Calculated properties

[r2SCAN] ScIn7Ge7O24(CO4) (P1), (-113) surface (remark: may be polar): specific surface energy = 1.15 J/m^2
[PBEsol] rhombohedral B₃Al₄P₃As₄ (R3m, No. 160) (remark: without LO-TO splitting): highest-frequency Γ mode without LO–TO splitting = 705 cm^-1
[r2SCAN] MgRhSn2 (Cmcm): EFG V_zz (Mg) = -2.13 ×10²¹ V/m², quadrupole asymmetry parameter for magnesium = 0.92, Mg NQCC (absolute value) = 10.2 MHz, highest Mg NQR frequency = 2.74 MHz, EFG V_zz (Rh) = -1.36 ×10²¹ V/m², quadrupole asymmetry parameter for rhodium = 0.56
[HSE06+SOC] enargite-type copper thiophosphate, hole carriers: maximum PF/τ at 300 K with a Seebeck coefficient of at least 100 μV/K in magnitude = 8.9 ×10¹⁰ W/(m K² s)
[r2SCAN] rhombohedral IrLa₂K₂O₇ (R-3c, No. 167): nearest-neighbour bond length d(Ir–O) = 1.93 Å, nearest-neighbour bond length d(La–O) = 2.25 Å, nearest-neighbour bond length d(K–O) = 2.68 Å
[r2SCAN] Dy2CoGa8 (P4/mmm) (remark: 4f levels left out): computed band-gap energy = 0.00 eV
[r2SCAN] CaAg2GaS4 (I-42m): B_0 = 60 GPa
[r2SCAN+rVV10] P63/mmc Ho(10-10) on C2/c Y2SiO5(20-1) (remark: this method failed a lab check: work of separation): work of separation = 1.52 J/m^2
[PBEsol] rhombohedral Bi₆Ag₃PtNi₂ (R-3, No. 148), -1% biaxial strain in the (0001) plane: DOS within ~0.4 eV of E_F = 0.395 states/eV per atom, E(ε) − E(0) = 1.718 meV per atom, ⟨σ_∥⟩ (tension positive) = -1.282 GPa
[r2SCAN+rVV10 with HSE06 band edges] P6₃/mmc MnTe(10-12) deposited on Ima2 Ca₂Al₂O₅(110): hole barrier from MnTe into Ca₂Al₂O₅ = 1.32 eV, electron barrier from Ca₂Al₂O₅ into MnTe = -2.90 eV
[r2SCAN+rVV10 shifted to the HSE06 gap] trigonal Np₂H₂Br₃Cl (P3m1, No. 156): ordinary-ray index of refraction at a wavelength of 589 nm = 2.19, refractive index along the c axis at 589 nm = 2.06
[r2SCAN+rVV10 shifted to the HSE06 gap] triclinic Pu₂BrCl₈ (P-1, No. 2): n_∞ = 2.27, high-frequency dielectric constant ε_∞ = 5.17, refractive index at 589 nm = 2.37, long-wavelength refractive-index anisotropy = 0.714, birefringence value (Δn) at λ = 589 nm = 0.887, direct absorption onset at α = 1 μm⁻¹ = 1.64 eV